Simulation summary

- amorphous Hf₁₆.₆₇Si₁₆.₆₇O₆₆.₆₇ (at.%), Gd substitutional on Hf (GdHf), ⟨…⟩ over sites: r²SCAN (remark: the same calculation in HSE06 failed its lab check; a learned potential made the glass) ε(0/-) − Ev 0.48 eV
- AlAg₂BSe₄ (I-4), vacancy on the Al sublattice (VAl): r²SCAN with HSE06 band edges (remark: further charges may be stable) ε(2+/+) − Ev 0.40 eV, Ec − ε(2+/+) 1.97 eV
- rhombohedral YOF, W interstitial defect (Wᵢ): HSE06 (remark: further charges may be stable) ε(6+/5+) − Ev 1.35 eV, Ec − ε(6+/5+) 5.30 eV, ε(5+/4+) − Ev 1.50 eV, Ec − ε(5+/4+) 5.14 eV, ε(4+/3+) − Ev 2.25 eV, Ec − ε(4+/3+) 4.39 eV
- MgO (Fm-3m), Ga on Mg's site next to Na on Mg's site: HSE06 ε(0/2-) − Ev 6.05 eV, Ec − ε(0/2-) 0.49 eV
- amorphous Al2SiO5, La on Al's site, mean over sites: r²SCAN (remark: the same calculation in HSE06 failed its lab check; a learned potential made the glass) ε(+/0) − Ev -0.14 eV, ε(0/-) − Ev 4.49 eV
- TiAl₂MgO₆ (R3), vacancy on the Mg sublattice (VMg): DD-RSH-CAM ε(-/2-) − Ev 2.74 eV, Ec − ε(-/2-) 4.31 eV
- BaMg3(CO3)4 (R32), Li on Mg's site: HSE06 (remark: further charges may be stable) ε(0/-) − Ev 0.84 eV, Ec − ε(0/-) 5.97 eV
- HgGa4Sb4Te (R3m), N on Te's site: HSE06 ε(0/-) − Ev 0.02 eV, Ec − ε(0/-) 0.55 eV
- ZrS₂ (R-3m), F substitutional on S (FS), on the 6c site with fractional coordinates (0, 0, 0.21): HSE06 ε(+/0) − Ev 1.62 eV, Ec − ε(+/0) 0.02 eV
- Ga₈SbAs₇ (F-43m), interstitial Sb (Sbᵢ): r²SCAN with HSE06 band edges ε(+/0) − Ev 0.01 eV, Ec − ε(+/0) 0.90 eV
- Ca₂SrSe₃ (P-3m1), interstitial Sr (Srᵢ): r²SCAN+rVV10 with HSE06 band edges (remark: further charges may be stable) ε(2+/+) − Ev 2.78 eV, Ec − ε(2+/+) 0.19 eV, ε(+/0) − Ev 2.92 eV, Ec − ε(+/0) 0.05 eV
- Mg3CdTe4 (P-43m), N on Te's site: r²SCAN+rVV10 with HSE06 band edges (remark: further charges may be stable) ε(0/-) − Ev 0.38 eV, Ec − ε(0/-) 2.37 eV
- monoclinic HfO₂, N–Ta complex (Nᵢ–Ta(Hf)): HSE06 (remark: Ta_Hf–N_i(-2) can rearrange into a lower defect; Ta_Hf–N_i can rearrange into a lower defect) ε(0/2-) − Ev 3.48 eV, Ec − ε(0/2-) 2.20 eV, ε(2-/3-) − Ev 5.30 eV, Ec − ε(2-/3-) 0.39 eV
- GaAuS₂ (Cc), Fe substitutional on Ga (FeGa): r²SCAN with HSE06 band edges ε(0/-) − Ev 0.77 eV, Ec − ε(0/-) 1.38 eV
- TeSe (P1), vacancy on the Te sublattice (VTe), position 1a, x/a = 0, y/b = 0, z/c = 0: r²SCAN+rVV10 with HSE06 band edges (remark: further charges may be stable) ε(2+/0) − Ev 0.10 eV, Ec − ε(2+/0) 0.92 eV, ε(0/2-) − Ev 0.23 eV, Ec − ε(0/2-) 0.78 eV
- wurtzite BeSe (P6₃mc), Li substitutional on Be (LiBe): r²SCAN with HSE06 band edges (remark: further charges may be stable) ε(0/-) − Ev 0.22 eV, Ec − ε(0/-) 3.90 eV